Calculated properties

At the r²SCAN level, Sr2Ag15Zn2 in R-3m shows a volume-normalised absorption cross-section of a small spherical particle in water over 400–700 nm of 36 μm²/μm³ and a volume-normalised absorption cross-section of a small spherical particle in water over 700–1350 nm of 1.8 μm²/μm³.
At the OFR2 level, TiNbInC in P-3m1, trigonal shows a heat of formation of -0.7 eV per atom.